O1 Sc1 Se2 Y1 [P4/nmm] was studied in r²SCAN, where its electric field gradient (EFG) V_zz at yttrium nuclei equals 7.30 ×10²¹ V/m², its electric field gradient asymmetry η at the yttrium nucleus equals 0.00, its electric field gradient (EFG) V_zz at scandium nuclei equals -4.34 ×10²¹ V/m², its electric field gradient asymmetry η at the scandium nucleus equals 0.00, its magnitude of C_Q(Sc) equals 23.1 MHz and its maximum scandium nuclear quadrupole resonance (NQR) frequency equals 4.95 MHz.
Fe1 Ge1 La2 O6 [P-1] was studied in r2SCAN+U, where its electric field gradient (EFG) V_zz at germanium nuclei equals 1.51 ×10²¹ V/m², its electric field gradient asymmetry η at the germanium nucleus equals 0.37, its magnitude of C_Q(Ge) equals 7.14 MHz and its maximum germanium nuclear quadrupole resonance (NQR) frequency equals 1.18 MHz.
Within r2SCAN+rVV10, Ba2 S3 Sr1 [Immm] is found to have an electric field gradient (EFG) V_zz at barium nuclei of 1.69 ×10²¹ V/m², an electric field gradient asymmetry η at the barium nucleus of 0.59, a magnitude of C_Q(Ba) of 9.64 MHz, a maximum barium nuclear quadrupole resonance (NQR) frequency of 5.09 MHz, an electric field gradient (EFG) V_zz at strontium nuclei of 2.20 ×10²¹ V/m² and an electric field gradient asymmetry η at the strontium nucleus of 0.71.
SrCu2ZnAl [Imm2] was studied in r²SCAN, where its electric field gradient (EFG) V_zz at strontium nuclei equals -1.15 ×10²¹ V/m², its electric field gradient asymmetry η at the strontium nucleus equals 0.09, its magnitude of C_Q(Sr) equals 8.46 MHz, its maximum strontium nuclear quadrupole resonance (NQR) frequency equals 1.41 MHz, its electric field gradient (EFG) V_zz at zinc nuclei equals 3.69 ×10²¹ V/m² and its electric field gradient asymmetry η at the zinc nucleus equals 0.10.
Within r2SCAN+U, Al1 Nb1 O6 V1 [P42nm] is found to have an electric field gradient (EFG) V_zz at aluminum nuclei of 0.41 ×10²¹ V/m², an electric field gradient asymmetry η at the aluminum nucleus of 0.11, a magnitude of C_Q(Al) of 1.46 MHz, a maximum aluminum nuclear quadrupole resonance (NQR) frequency of 0.436 MHz, an electric field gradient (EFG) V_zz at niobium nuclei of 5.62 ×10²¹ V/m² and an electric field gradient asymmetry η at the niobium nucleus of 0.15.
Within r²SCAN, Mg2 Pt9 Y1 [R-3m] is found to have an electric field gradient (EFG) V_zz at yttrium nuclei of 10.5 ×10²¹ V/m², an electric field gradient asymmetry η at the yttrium nucleus of 0.00 and an electric field gradient (EFG) V_zz at magnesium nuclei of -0.04 ×10²¹ V/m².
CaPdZn [P-62m] was studied in r²SCAN, where its electric field gradient (EFG) V_zz at calcium nuclei equals -1.08 ×10²¹ V/m², its electric field gradient asymmetry η at the calcium nucleus equals 0.26, its magnitude of C_Q(Ca) equals 1.07 MHz, its maximum calcium nuclear quadrupole resonance (NQR) frequency equals 0.227 MHz, its electric field gradient (EFG) V_zz at zinc nuclei equals -1.85 ×10²¹ V/m² and its electric field gradient asymmetry η at the zinc nucleus equals 0.90.
Within r²SCAN, Mg1 O4 Tl2 [Imma] is found to have an electric field gradient (EFG) V_zz at magnesium nuclei of -0.37 ×10²¹ V/m², an electric field gradient asymmetry η at the magnesium nucleus of 0.92, a magnitude of C_Q(Mg) of 1.77 MHz and a maximum magnesium nuclear quadrupole resonance (NQR) frequency of 0.475 MHz.
Within r²SCAN, K4 O4 Os1 [I4/m] is found to have an electric field gradient (EFG) V_zz at potassium nuclei of 2.61 ×10²¹ V/m², an electric field gradient asymmetry η at the potassium nucleus of 0.15, a magnitude of C_Q(K) of 3.80 MHz, a maximum potassium nuclear quadrupole resonance (NQR) frequency of 1.91 MHz, an electric field gradient (EFG) V_zz at oxygen nuclei of -2.25 ×10²¹ V/m² and an electric field gradient asymmetry η at the oxygen nucleus of 0.92.
Ga3 Ni2 Y1 [P6/mmm] was studied in r²SCAN, where its electric field gradient (EFG) V_zz at nickel nuclei equals -2.07 ×10²¹ V/m², its electric field gradient asymmetry η at the nickel nucleus equals 0.08, its magnitude of C_Q(Ni) equals 8.09 MHz and its maximum nickel nuclear quadrupole resonance (NQR) frequency equals 4.05 MHz.
Within r2SCAN+rVV10, Rb2AcUS4 [P2/m] is found to have an electric field gradient (EFG) V_zz at actinium nuclei of 17.2 ×10²¹ V/m² and an electric field gradient asymmetry η at the actinium nucleus of 0.37.
Within r2SCAN+rVV10, Br6 Na1 Rb2 Tl1 [P21/c] is found to have an electric field gradient (EFG) V_zz at rubidium nuclei of 1.17 ×10²¹ V/m², an electric field gradient asymmetry η at the rubidium nucleus of 0.91, a magnitude of C_Q(Rb) of 3.77 MHz, a maximum rubidium nuclear quadrupole resonance (NQR) frequency of 2.13 MHz, an electric field gradient (EFG) V_zz at sodium nuclei of -0.147 ×10²¹ V/m² and an electric field gradient asymmetry η at the sodium nucleus of 0.66.
C16H14Cl2CuN4S2 [P21/c] was studied in r2SCAN+rVV10, where its electric field gradient (EFG) V_zz at copper nuclei equals -1.97 ×10²¹ V/m², its electric field gradient asymmetry η at the copper nucleus equals 0.66, its magnitude of C_Q(Cu) equals 10.5 MHz, its maximum copper nuclear quadrupole resonance (NQR) frequency equals 5.62 MHz, its electric field gradient (EFG) V_zz at sulfur nuclei equals -21.1 ×10²¹ V/m² and its electric field gradient asymmetry η at the sulfur nucleus equals 0.85.
Within r²SCAN, C2 Ge1 V4 Zn1 [P-6m2] is found to have an electric field gradient (EFG) V_zz at zinc nuclei of -6.83 ×10²¹ V/m², an electric field gradient asymmetry η at the zinc nucleus of 0.00, a magnitude of C_Q(Zn) of 20.1 MHz, a maximum zinc nuclear quadrupole resonance (NQR) frequency of 6.04 MHz, an electric field gradient (EFG) V_zz at germanium nuclei of -18.2 ×10²¹ V/m² and an electric field gradient asymmetry η at the germanium nucleus of 0.00.
Mo1 Na1 O5 P1 [C2/c] was studied in r2SCAN+U, where its electric field gradient (EFG) V_zz at sodium nuclei equals 1.39 ×10²¹ V/m², its electric field gradient asymmetry η at the sodium nucleus equals 0.77, its magnitude of C_Q(Na) equals 3.50 MHz, its maximum sodium nuclear quadrupole resonance (NQR) frequency equals 1.91 MHz, its electric field gradient (EFG) V_zz at molybdenum nuclei equals -16.9 ×10²¹ V/m² and its electric field gradient asymmetry η at the molybdenum nucleus equals 0.53.
Within r²SCAN, Ag1 O1 Zr3 [Cmcm] is found to have an electric field gradient (EFG) V_zz at silver nuclei of 12.1 ×10²¹ V/m², an electric field gradient asymmetry η at the silver nucleus of 0.25, an electric field gradient (EFG) V_zz at oxygen nuclei of -0.62 ×10²¹ V/m², an electric field gradient asymmetry η at the oxygen nucleus of 0.44, a magnitude of C_Q(O) of 0.382 MHz and a maximum oxygen nuclear quadrupole resonance (NQR) frequency of 0.111 MHz.
Ni2PtAl [P4/mmm] was studied in r²SCAN, where its electric field gradient (EFG) V_zz at nickel nuclei equals 0.92 ×10²¹ V/m², its magnitude of C_Q(Ni) equals 3.59 MHz, its maximum nickel nuclear quadrupole resonance (NQR) frequency equals 1.79 MHz, its electric field gradient (EFG) V_zz at aluminum nuclei equals 0.66 ×10²¹ V/m² and its electric field gradient asymmetry η at the aluminum nucleus equals 0.00.
Within r²SCAN, Al4 Co1 Ge2 La2 [I4/mmm] is found to have an electric field gradient (EFG) V_zz at lanthanum nuclei of 5.52 ×10²¹ V/m², an electric field gradient asymmetry η at the lanthanum nucleus of 0.00, a magnitude of C_Q(La) of 27.5 MHz, a maximum lanthanum nuclear quadrupole resonance (NQR) frequency of 5.89 MHz, an electric field gradient (EFG) V_zz at cobalt nuclei of 0.94 ×10²¹ V/m² and an electric field gradient asymmetry η at the cobalt nucleus of 0.00.
Al1 Pt2 Si1 Y1 [P4/nmm] was studied in r²SCAN, where its electric field gradient (EFG) V_zz at silicon nuclei equals -1.28 ×10²¹ V/m² and its electric field gradient asymmetry η at the silicon nucleus equals 0.00.
Ta1 Zr3 [Pmmn] was studied in r²SCAN, where its electric field gradient (EFG) V_zz at tantalum nuclei equals 6.19 ×10²¹ V/m², its electric field gradient asymmetry η at the tantalum nucleus equals 0.82, its magnitude of C_Q(Ta) equals 474 MHz and its maximum tantalum nuclear quadrupole resonance (NQR) frequency equals 94.3 MHz.
Cu2 Ge1 Mn1 S4 [Pmn21] was studied in r²SCAN, where its electric field gradient (EFG) V_zz at copper nuclei equals -1.57 ×10²¹ V/m², its electric field gradient asymmetry η at the copper nucleus equals 0.73, its magnitude of C_Q(Cu) equals 8.36 MHz, its maximum copper nuclear quadrupole resonance (NQR) frequency equals 4.53 MHz, its electric field gradient (EFG) V_zz at manganese nuclei equals 1.48 ×10²¹ V/m² and its electric field gradient asymmetry η at the manganese nucleus equals 0.11.
Hf3Rh4Cu [Pmmm] was studied in r²SCAN, where its electric field gradient (EFG) V_zz at copper nuclei equals -2.96 ×10²¹ V/m², its electric field gradient asymmetry η at the copper nucleus equals 0.05, its magnitude of C_Q(Cu) equals 15.7 MHz and its maximum copper nuclear quadrupole resonance (NQR) frequency equals 7.87 MHz.
Ge1 Mg1 Pt2 [Cmcm] was studied in r²SCAN, where its electric field gradient (EFG) V_zz at magnesium nuclei equals 1.02 ×10²¹ V/m², its electric field gradient asymmetry η at the magnesium nucleus equals 0.54, its magnitude of C_Q(Mg) equals 4.90 MHz, its maximum magnesium nuclear quadrupole resonance (NQR) frequency equals 1.40 MHz, its electric field gradient (EFG) V_zz at germanium nuclei equals -5.92 ×10²¹ V/m² and its electric field gradient asymmetry η at the germanium nucleus equals 0.71.
ZnMnSnO4 [P4122] was studied in r2SCAN+U, where its electric field gradient (EFG) V_zz at zinc nuclei equals 1.44 ×10²¹ V/m², its electric field gradient asymmetry η at the zinc nucleus equals 0.07, its magnitude of C_Q(Zn) equals 4.24 MHz, its maximum zinc nuclear quadrupole resonance (NQR) frequency equals 1.27 MHz, its electric field gradient (EFG) V_zz at manganese nuclei equals 0.99 ×10²¹ V/m² and its electric field gradient asymmetry η at the manganese nucleus equals 0.20.
Within r2SCAN+rVV10, RbK2TeF [P4/mmm] is found to have an electric field gradient (EFG) V_zz at rubidium nuclei of -3.51 ×10²¹ V/m², an electric field gradient asymmetry η at the rubidium nucleus of 0.00, a magnitude of C_Q(Rb) of 11.3 MHz, a maximum rubidium nuclear quadrupole resonance (NQR) frequency of 5.66 MHz, an electric field gradient (EFG) V_zz at potassium nuclei of -1.85 ×10²¹ V/m² and an electric field gradient asymmetry η at the potassium nucleus of 0.02.
Within r²SCAN, Co4Ni4Pt5 [I4/m] is found to have an electric field gradient (EFG) V_zz at cobalt nuclei of 2.43 ×10²¹ V/m², an electric field gradient asymmetry η at the cobalt nucleus of 0.90, a magnitude of C_Q(Co) of 24.6 MHz, a maximum cobalt nuclear quadrupole resonance (NQR) frequency of 4.82 MHz, an electric field gradient (EFG) V_zz at nickel nuclei of 2.07 ×10²¹ V/m² and an electric field gradient asymmetry η at the nickel nucleus of 0.24.
Within r²SCAN, C2 Ca1 O6 Rb2 [R-3m] is found to have an electric field gradient (EFG) V_zz at rubidium nuclei of 5.32 ×10²¹ V/m², an electric field gradient asymmetry η at the rubidium nucleus of 0.00, a magnitude of C_Q(Rb) of 17.2 MHz, a maximum rubidium nuclear quadrupole resonance (NQR) frequency of 8.58 MHz, an electric field gradient (EFG) V_zz at calcium nuclei of 1.20 ×10²¹ V/m² and an electric field gradient asymmetry η at the calcium nucleus of 0.00.
Within r2SCAN+U, Ac2 Ce1 O6 Y1 [P21/c] is found to have an electric field gradient (EFG) V_zz at yttrium nuclei of -3.26 ×10²¹ V/m², an electric field gradient asymmetry η at the yttrium nucleus of 1, an electric field gradient (EFG) V_zz at actinium nuclei of -34.1 ×10²¹ V/m² and an electric field gradient asymmetry η at the actinium nucleus of 0.65.
Fe2 Pd8 Pt1 [Immm] was studied in r²SCAN, where its electric field gradient (EFG) V_zz at iron nuclei equals -2.02 ×10²¹ V/m².
Cr1 P2 Rb1 S3 Se4 [C2] was studied in r2SCAN+rVV10, where its electric field gradient (EFG) V_zz at rubidium nuclei equals 3.25 ×10²¹ V/m², its electric field gradient asymmetry η at the rubidium nucleus equals 0.62, its magnitude of C_Q(Rb) equals 10.5 MHz, its maximum rubidium nuclear quadrupole resonance (NQR) frequency equals 5.57 MHz, its electric field gradient (EFG) V_zz at chromium nuclei equals -0.42 ×10²¹ V/m² and its electric field gradient asymmetry η at the chromium nucleus equals 0.08.
Within r2SCAN+U, Ni2 O8 Sr1 V2 [R-3] is found to have an electric field gradient (EFG) V_zz at strontium nuclei of -0.57 ×10²¹ V/m², an electric field gradient asymmetry η at the strontium nucleus of 0.00, a magnitude of C_Q(Sr) of 4.21 MHz, a maximum strontium nuclear quadrupole resonance (NQR) frequency of 0.702 MHz, an electric field gradient (EFG) V_zz at nickel nuclei of 0.30 ×10²¹ V/m² and an electric field gradient asymmetry η at the nickel nucleus of 0.00.
Ir1 Ni3 Si4 Y2 [P-4m2] was studied in r²SCAN, where its electric field gradient (EFG) V_zz at yttrium nuclei equals 2.24 ×10²¹ V/m² and its electric field gradient asymmetry η at the yttrium nucleus equals 0.36.